Ir3CuAl4 (P4/mmm), on the lattice of Co3CuAl4 by r²SCAN → calculated electronic band gap 0.0 eV